Crystal  Space group  Functional  Remark  Magnetic moment per formula unit [μB]
cubic Pd4BaGe12  Im-3  r2SCAN  -  0.00
monoclinic Eu2LiSi3  C2/m  r2SCAN  -  0.00
tetragonal SnZnRu2  P4/mmm  r2SCAN+rVV10  the magnetic order is undecided  0.4
cubic CeCaCsF6  F-43m  r2SCAN+U  the magnetic order is undecided  1.00
delafossite CuCoO2  R-3m  r2SCAN  -  0.00
cubic PtCo2Nb  Fm-3m  AM05+SOC  another spin order may be lower  0.85
MnHfO3  R3c  r2SCANh  -  0.00
orthorhombic PtZrSc  Fmmm  r2SCAN  -  0.15